Simulation summary

Q: What does HSE06 give for Rb₂K₂IrO₄ in C2/m, #12?
A: The calculated least direct gap is 2.41 eV.